DFT results

When K2NiF2Br2 in C2/m, #12 is calculated with HISS (remark: another spin order may be lower), the net magnetic moment is 2.00 μB per formula unit. We ran r2SCAN+D4 on LiAuCl2 in R-3m, #166 and found that its net magnetic moment is 0.00 μB per formula unit.